Calculated properties

* Li7W5O16 in P1: r2SCAN+U unit cell volume 309.7 Å³, number of formula units Z 1, volume per atom 11.06 Å³